Calculated properties

Au₂Ga₂Sb in P6₃/mmc, no. 194, neutral Sb-on-Au antisite, 30-site supercell, all Δμ = 0 relative to the elemental phases by vdW-DF3-opt2 (remark: doubtful: it includes the strain energy of another functional's geometry) -> formation energy 0.9 eV
BaZn(BO₃)F in P-6, no. 174, K dopant on a Ba site, growth conditions giving the lowest defect formation energy by r²SCAN with HSE06 band edges (remark: further charges may be stable) -> formation energy with Fermi level in mid gap 0.04 eV
calcium silicon nitride in Pna2₁, no. 33 by r²SCAN -> formation energy -1.4 eV/atom
manganese(II) metasilicate in C2/c, no. 15 by r²SCAN+U -> magnetic moment 0.0 μB/atom
Ba₃GaSe₄Cl in Pnma, no. 62 by r²SCAN+rVV10 -> hole mass (along b) 1.1 m_e, hole mass (along c) 1.3 m_e, hole mass (along a) 4.2 m_e
MnNiPd6 in P4/mmm by r²SCAN -> formation energy -0.2 eV/atom
Hf₄C₂AsSe in P-6m2, no. 187 by PET-MAD-S 1.6 (machine-learned potential) -> lowest optical phonon at the zone centre (negative if imaginary) 72.83 cm⁻¹
SrAu2Al2 in I4/mmm by r²SCAN -> states at Fermi level with spin-orbit coupling 0.49 per eV per atom
SrSiO3 in Pna21, (010) surface, 11.3 Å film by r²SCAN+D3(BJ)-ATM -> surface electron affinity 1.1 eV
ordered Zr₀.₅Ti₀.₅C in R-3m, no. 166 by r²SCAN -> reflectance (450 nm) 42 %, reflectance (550 nm) 44 %, reflectance (633 nm) 46 %, reflectance (650 nm) 47 %
Cr₃Hf/a-ZrO₂ by r²SCAN with HSE06 band edges (remark: a learned potential made the glass; doubtful) -> hole barrier 4.071 eV
Y₂HfSnW₂O₁₂ in P2, no. 3 by r²SCAN -> shear modulus 75 GPa, Young's modulus 193 GPa
WPt3 in I4/mmm, at 5 GPa by SG4 -> volume 15 Å³/atom
GeSi5 in P3m1, at 1 GPa by r²SCAN -> lattice constant a 3.858 Å, lattice constant c 9.442 Å, density 2.907 g/cm³, mean distance to the nearest neighbour 2.352 Å, shortest distance from Si to its first shell of neighbours 2.341 Å, longest distance from Si to its first shell of neighbours 2.394 Å
NaBaPuCl₆ in P-31c, no. 163 by r²SCAN+rVV10 -> electron density of states mass 23 m_e, effective density of conduction states at 300 K 2.8e+21 per cm³, distance to the next conduction band of its spin 0.00 eV, distance to the conduction bottom of the other spin 1.62 eV, hole density of states mass 26 m_e, effective density of valence states at 300 K 3.3e+21 per cm³
perovskite KZnF3 in Pm-3m by r²SCAN -> field gradient Vzz (K) 0.00 ×10²¹ V/m², field gradient Vzz (Zn) 0.00 ×10²¹ V/m², field gradient Vzz (F) 9.29 ×10²¹ V/m², field gradient's asymmetry (F) 0.00
ZrTaV₂Ge₂ in P4mm, no. 99 by r²SCAN -> nearest neighbours (V–Ge) 2.57 Å, nearest neighbours (Ta–Ge) 2.69 Å, nearest neighbours (Zr–Ge) 2.71 Å
trirutile zinc tantalate by B3PW91 -> onset of strong absorption (10 per μm) 5.216 eV, reflectance at 589 nm 13.83 %, refractive index at 589 nm 2.184, extinction coefficient at 589 nm 0.000, refractive index at 193 nm 2.901, extinction coefficient at 193 nm 1.422
Pb₃SnSeTe₃ in P4/mmm, no. 123, (001) in-plane biaxial strain of +3% by GFN1-xTB (tight binding) -> volume 30 Å³/atom
TiPt₃ on an AlGaAs₂(110) substrate by r²SCAN -> interface energy 0.68 J/m²
BaCu6As2 in P4/mmm, (001) surface by GGA-PBEsol -> surface energy 0.6 J/m2
Nb₅Ag₂ in I4/mmm, no. 139, (110) in-plane biaxial strain of -2.4% by r²SCAN -> lattice constant a 3.362 Å, lattice constant c 21.57 Å, density 9.276 g/cm³, mean distance to the nearest neighbour 2.743 Å, shortest distance from Ag to its first shell of neighbours 2.723 Å, longest distance from Ag to its first shell of neighbours 3.362 Å
BaCuO2 in Cmcm, at 600 K by r²SCAN -> lattice thermal conductivity 2.8 W/(m K), isotopically pure lattice thermal conductivity 2.8 W/(m K), lattice thermal conductivity in 100 nm grains 2.1 W/(m K), lattice thermal diffusivity 1.2 mm²/s, isochoric heat capacity 2.41 MJ/(m³ K), heat capacity weighted anharmonic linewidth percent of frequency 5.9
Y₂IrPtC in P4/mmm, no. 123 by r²SCAN -> unscreened plasma energy of free electrons 5.50 eV, least unscreened plasma energy over polarisations 4.35 eV, lowest plasmon 8.16 eV, plasmonic quality −ε1/ε2 at 633 nm 0.03, sunlight absorbed by an opaque piece 45 %, daylight through a 10 nm film 34 %
AlSn₃C₃N in Pm, no. 6 by DFT-LDA (remark: doubtful: it includes the strain energy of another functional's geometry) -> formation energy 0.3 eV/atom
ordered PbZr₀.₈Ti₀.₂O₃ in Cm, no. 8, O-site vacancy, site 4b, x/a = 0.16, y/b = 0.24, z/c = 0.12 by r²SCAN with HSE06 band edges (remark: further charges may be stable) -> zero phonon line (hole capture at charge 0) 2.90 eV, relaxation energy (hole capture at charge 0) 0.78 eV, mean phonon energy (hole capture at charge 0) 47 meV, classical barrier to nonradiative capture (hole capture at charge 0) 1.46 eV, emission peak if radiative (hole capture at charge 0) 2.13 eV, emission width at 300 K (hole capture at charge 0) 0.53 eV
AgGe2Te3 in Immm by r²SCAN+rVV10 -> bulk modulus 61 GPa
ordered CuS₀.₂₅Se₀.₂₅Te₀.₅ in P3m1, no. 156 by PBEsol+DMFT -> calculated band gap 0.0 eV
Li6TeO6 in R-3 by r²SCAN -> electron effective mass 0.61 m_e
Rb2K2CdP2 in R-3m, (11-20) surface, 11.6 Å film by HSE -> surface electron affinity 1.9 eV
B6As5Sb in Pm, -3% biaxial strain in the (100) plane, other dimensions held by HSE -> electron effective mass 0.29 m_e
indium(III) phosphide, interstitial Ga diffusion, zinc-blende, q=+3 by RPA+ on HSE06's orbitals -> migration barrier (in all three dimensions) 1.40 eV